Calculated properties

Within r2SCAN+rVV10, WMo2STe3Se2 (Cm) is found to have a shortest center-to-vertex distance in the Mo coordination polyhedron of 2.408 Å and a largest Mo–ligand distance in the first coordination shell of 2.723 Å.